Simulation summary

r2SCAN+D3(BJ) gives In2Al2Se3Te [Pm] a compression modulus of 25 GPa.